Simulation summary

r2SCAN shifted to the HSE06 gap gives Ba2MgO3 in C2/c an a-axis refractive index at 589 nm of 1.91, an index of refraction along c at a wavelength of 589 nm of 1.92 and an index of refraction for b-polarized light (589 nm) of 1.92.

r2SCAN shifted to the HSE06 gap predicts that tetragonal SrLaScO4 in I4mm, #107 has an ordinary refractive index at 589 nm of 2.02 and an index of refraction along c at a wavelength of 589 nm of 2.05.

r2SCAN+rVV10 shifted to the HSE06 gap predicts that monoclinic CuPO4 in Cc, #9 has a n(589 nm) nearly ⊥ ab of 2.23, an index of refraction for b-polarized light (589 nm) of 2.47 and a principal refractive index at 589 nm (10° from a) of 3.17.

r2SCAN shifted to the HSE06 gap gives tetragonal ZrO2 (zirconium(IV) oxide) in P4/nbm, #125 an ordinary refractive index at 589 nm of 2.20 and an index of refraction along c at a wavelength of 589 nm of 2.24. When ZrO2 (cubic, Fm-3m) is measured, the refractive index is 2.15 (probably yttria-stabilised). When ZrO2 (phase not stated) is measured, the refractive index is 2.2 (mean index).

r2SCAN shifted to the HSE06 gap gives rhombohedral CsBi(SO4)2 in R-3, #148 an ordinary refractive index at 589 nm of 1.72 and an index of refraction along c at a wavelength of 589 nm of 1.73.

r2SCAN+U shifted to the HSE06 gap gives monoclinic CaMo3(BO3)4 in C2, #5 a principal refractive index at 589 nm (54° from a) of 1.81, an index of refraction for b-polarized light (589 nm) of 1.97 and a principal refractive index at 589 nm (axis inclined 33° to c) of 1.99.

r2SCAN shifted to the HSE06 gap gives trigonal Ba2Mg12Sn7 in P-3, #147 an ordinary refractive index at 589 nm of 5.06 and an index of refraction along c at a wavelength of 589 nm of 5.49.

r2SCAN shifted to the HSE06 gap gives triclinic Na4MoO2N2 in P-1, #2 an index of refraction at 34° to the b-axis for a wavelength of 589 nm of 1.82, a principal refractive index at 589 nm (axis inclined 31° to c) of 1.96 and a principal refractive index at 589 nm (52° from a) of 2.12.

r2SCAN shifted to the HSE06 gap gives RbHPO3F in P21/c a principal refractive index at 589 nm (axis inclined 15° to c) of 1.46, an index of refraction for b-polarized light (589 nm) of 1.48 and a principal refractive index at 589 nm (51° from a) of 1.49.

r2SCAN+rVV10 shifted to the HSE06 gap gives monoclinic RbNaWS4 in P2_1/m, #11 a principal refractive index at 589 nm (axis inclined 4° to c) of 2.41, a refractive index at 589 nm nearly parallel to a* of 2.42 and an index of refraction for b-polarized light (589 nm) of 2.47.

r2SCAN+rVV10 shifted to the HSE06 gap predicts that monoclinic LiTl3Pa2Se6 in C2/m, #12 has a n(589 nm) nearly ⊥ ab of 2.67, an index of refraction at 10° to the b-axis for a wavelength of 589 nm of 2.70 and a principal refractive index at 589 nm (4° from a) of 2.81.

r2SCAN shifted to the HSE06 gap gives tetragonal LaAgNb2O7 in I-4m2, #119 an ordinary refractive index at 589 nm of 2.12 and an index of refraction along c at a wavelength of 589 nm of 2.25.

r2SCAN shifted to the HSE06 gap gives orthorhombic Ca2IrO4 in Pbca, #61 an a-axis refractive index at 589 nm of 0.81, an index of refraction for b-polarized light (589 nm) of 1.09 and an index of refraction along c at a wavelength of 589 nm of 1.73.

r2SCAN+rVV10 shifted to the HSE06 gap gives C10H8BrN3O2 in P-1 a principal refractive index at 589 nm (17° from a) of 1.73, a principal refractive index at 589 nm (axis inclined 36° to c) of 1.88 and an index of refraction at 51° to the b-axis for a wavelength of 589 nm of 2.14.

r2SCAN shifted to the HSE06 gap + SOC predicts that Cs3U2O6(PO4) in C2/c has a principal refractive index at 589 nm (axis inclined 37° to c) of 1.69, an index of refraction for b-polarized light (589 nm) of 1.81 and a principal refractive index at 589 nm (13° from a) of 1.83.

r2SCAN+rVV10 shifted to the HSE06 gap predicts that trigonal K2ThSb2O6 in P-3m1, #164 has an ordinary refractive index at 589 nm of 1.89 and an index of refraction along c at a wavelength of 589 nm of 1.80.

r2SCAN+rVV10 shifted to the HSE06 gap predicts that trigonal RbPbTbCl6 in P-31c, #163 has an ordinary refractive index at 589 nm of 1.80 and an index of refraction along c at a wavelength of 589 nm of 1.75.

r2SCAN+U shifted to the HSE06 gap gives Al2CrF9 in P-3m1 an ordinary refractive index at 589 nm of 1.40 and an index of refraction along c at a wavelength of 589 nm of 1.41.

r2SCAN+rVV10 shifted to the HSE06 gap predicts that rhombohedral HgZnSeS in R3m, #160 has an ordinary refractive index at 589 nm of 2.77 and an index of refraction along c at a wavelength of 589 nm of 2.93.

r2SCAN+rVV10 shifted to the HSE06 gap predicts that triclinic C17H16O5 in P-1, #2 has a principal refractive index at 589 nm (13° from a) of 1.56, an index of refraction at 16° to the b-axis for a wavelength of 589 nm of 2.03 and a n(589 nm) nearly ⊥ ab of 2.72.

r2SCAN+rVV10 shifted to the HSE06 gap gives orthorhombic Rb2S2 (dirubidium disulfide) in Immm, #71 an a-axis refractive index at 589 nm of 1.72, an index of refraction for b-polarized light (589 nm) of 1.93 and an index of refraction along c at a wavelength of 589 nm of 1.70.

r2SCAN shifted to the HSE06 gap gives CaZn(AsO4)(OH) in P212121 an a-axis refractive index at 589 nm of 1.78, an index of refraction for b-polarized light (589 nm) of 1.77 and an index of refraction along c at a wavelength of 589 nm of 1.79. As measured, CaZn(AsO4)(OH) (P212121) has a refractive index of 1.763 (austinite, at 589 nm, middle principal value) and a refractive index of 1.759 (austinite, at 589 nm, least principal value).

r2SCAN+rVV10 shifted to the HSE06 gap gives Al5Sb3Se3 in Pmm2 an a-axis refractive index at 589 nm of 3.03, an index of refraction for b-polarized light (589 nm) of 3.04 and an index of refraction along c at a wavelength of 589 nm of 3.09.

r2SCAN+rVV10 shifted to the HSE06 gap predicts that monoclinic Pb3(BO3)2 in C2/m, #12 has a principal refractive index at 589 nm (31° from a) of 2.07, an index of refraction for b-polarized light (589 nm) of 2.22 and a principal refractive index at 589 nm (axis inclined 28° to c) of 2.24.

r2SCAN+rVV10 shifted to the HSE06 gap predicts that rhombohedral Tl3La3HfS8 in R-3m, #166 has an ordinary refractive index at 589 nm of 2.71 and an index of refraction along c at a wavelength of 589 nm of 2.75.

r2SCAN+rVV10 shifted to the HSE06 gap predicts that orthorhombic RbKUS4 in Cmcm, #63 has an a-axis refractive index at 589 nm of 1.60, an index of refraction for b-polarized light (589 nm) of 3.06 and an index of refraction along c at a wavelength of 589 nm of 1.60.

r2SCAN shifted to the HSE06 gap gives monoclinic Y3Re2O10 in C2/m, #12 a principal refractive index at 589 nm (axis inclined 36° to c) of 1.98, an index of refraction at 17° to the b-axis for a wavelength of 589 nm of 2.22 and a principal refractive index at 589 nm (axis inclined 56° to c) of 3.95.

r2SCAN+rVV10 shifted to the HSE06 gap predicts that orthorhombic CsLa2CuSe3S in Cmcm, #63 has an a-axis refractive index at 589 nm of 2.66, an index of refraction for b-polarized light (589 nm) of 2.54 and an index of refraction along c at a wavelength of 589 nm of 2.70.

r2SCAN shifted to the HSE06 gap predicts that triclinic ZnTaO3 in P-1, #2 has a refractive index along c* at a wavelength of 589 nm of 2.19, an a-axis refractive index at 589 nm of 2.41 and an index of refraction for b-polarized light (589 nm) of 2.59.

r2SCAN shifted to the HSE06 gap gives Li2CdGeS4 in Pmn21 an a-axis refractive index at 589 nm of 2.26, an index of refraction for b-polarized light (589 nm) of 2.23 and an index of refraction along c at a wavelength of 589 nm of 2.25.

r2SCAN+U+rVV10 shifted to the HSE06 gap gives triclinic CsK2TiBr6 in P1, #1 a principal refractive index at 589 nm (65° from a) of 1.75, a principal refractive index at 589 nm (axis inclined 22° to c) of 1.76 and a principal refractive index at 589 nm (30° from a) of 1.77.

r2SCAN shifted to the HSE06 gap gives monoclinic RbErP2O7 in P2_1/c, #14 a principal refractive index at 589 nm (15° from a) of 1.56, an index of refraction for b-polarized light (589 nm) of 1.58 and a principal refractive index at 589 nm (axis inclined 31° to c) of 1.58.